Simulation summary

r2SCAN predicts that KCdP (#194) has a directionally averaged hole effective mass (harmonic mean) of 0.140 m_e.

r2SCAN predicts that Ce$_3$BeCrS$_7$ (#173) (temp. 300 K) has a lattice contribution to the thermal conductivity of 2.4 W/mK, a lattice contribution to thermal conductivity in the isotopically pure limit of 2.5 W/mK, a κ$_{lat}$ (grain size 100 nm) of 1.6 W/mK, a thermal diffusivity of the lattice of 1.4 mm²/s, a constant-volume volumetric heat capacity ρc_v of 1.71 MJ/(m³ K) and a heat-capacity-weighted anharmonic linewidth-to-frequency ratio in percent of 1.6.

r2SCAN predicts that Ba$_2$La(CO$_3$)$_3$F (#11) has a V$_{zz}$ at the La nucleus of -6.76 ×10²¹ V/m², an asymmetry parameter η of the La EFG tensor of 0.24, a La NQCC (absolute value) of 33.7 MHz, a maximum lanthanum nuclear quadrupole resonance (NQR) frequency of 7.18 MHz, a V$_{zz}$ at the F nucleus of 0.96 ×10²¹ V/m² and an asymmetry parameter η of the F EFG tensor of 0.88.

r2SCAN predicts that Ti$_5$Te (#65) has a titanium 3d density of states at the Fermi energy per eV per titanium atom of 0.80, a tellurium 5s density of states at the Fermi energy per eV per tellurium atom of 0.017 and a tellurium 5p density of states at the Fermi energy per eV per tellurium atom of 0.060.

PBEsol gives SrGaH$_5$ (#4) (with the lattice vectors of BaGaH$_5$) an avg. NN distance r$_{NN}$ of 1.871 Å and a mean bond length between the Sr site and its 11 nearest neighbours of 2.707 Å.

r2SCAN gives Ag$_2$CuF$_6$ (#14) (temp. 300 K) a lattice contribution to the thermal conductivity of 1.6 W/mK, a lattice contribution to thermal conductivity in the isotopically pure limit of 1.6 W/mK, a κ$_{lat}$ (grain size 100 nm) of 1.5 W/mK, a thermal diffusivity of the lattice of 0.59 mm²/s, a constant-volume volumetric heat capacity ρc_v of 2.71 MJ/(m³ K) and a heat-capacity-weighted anharmonic linewidth-to-frequency ratio in percent of 6.2.

PBEsol gives Ba$_3$SnS$_4$O (#160) a K$_0$ of 40 GPa.

r2SCAN gives hafnium nitride in contact with SiGe(001) an interface energy per unit area of 1.18 J/m2.

r2SCAN gives Hf$_3$Ag$_5$ (#123) a number of electrons in occupied 5d states per Hf atom of 3.1, a Hf 5d-band center vs. E$_F$ (occupied states) of -1.57 eV, a number of electrons in occupied 4d states per Ag atom of 9.8 and an Ag 4d-band center vs. E$_F$ (occupied states) of -4.99 eV.

r2SCAN predicts that Y$_2$ZrAg (#123) has a V$_{zz}$ at the Ag nucleus of -4.18 ×10²¹ V/m² and an asymmetry parameter η of the Ag EFG tensor of 0.00.

HSE06 gives RbMgGaF$_6$ (#74) a calculated direct band gap of 8.10 eV and a calculated band gap with SOC of 7.97 eV.

r2SCAN+rVV10 predicts that Ba$_4$SiAs$_4$ (#218) has a C$_{11}$ of 84.7 GPa, a C$_{12}$ of 20.3 GPa and a C$_{44}$ of 17.2 GPa.